DFT (r2SCAN) predicts that Li2O (P42/mnm) has a unit cell volume of 55.98 Å³ and a number of atoms in the cell of 6.
r2SCAN+rVV10 predicts that AgBr (P4/nmm, #129) has a unit cell volume (4 atoms) of 95.48 Å³.
SevenNet-0+D3(BJ) (machine-learned potential) predicts that Sr₈Si₃GeO₁₆ (P1, #1) has a unit cell volume of 401.1 Å³ and a number of formula units Z of 1.
PET-MAD-S 1.6 (machine-learned potential) predicts that rock-salt MgS (Fm-3m) has a unit cell volume of 141.2 Å³ and a number of formula units Z of 4.